First-principles data

C4H10N2O10Zn (space group C2/c), (001) surface, ending in H over O and H, from the bulk band edges by DFT-HSE06 -> surface EA 2.70 eV
TlPa(BO3)2 (space group C2/c) by DFT-r2SCAN -> E$_{form}$ -2.76 eV atom⁻¹
Ba$_8$S$_4$Se$_3$ (space group C2/m) by r2SCAN+rVV10 -> net magnetization 0.06 Bohr magnetons per atom
B20 ReSi by DFT-r2SCAN -> rhenium electric field gradient (V$_{zz}$) -4.71 ×10²¹ V/m², asymmetry parameter of the electric field gradient at Re 0.00, Re quadrupolar coupling constant C$_Q$ (absolute value) 221 MHz, highest Re NQR frequency 66.3 MHz, silicon electric field gradient (V$_{zz}$) -3.43 ×10²¹ V/m², asymmetry parameter of the electric field gradient at Si 0.00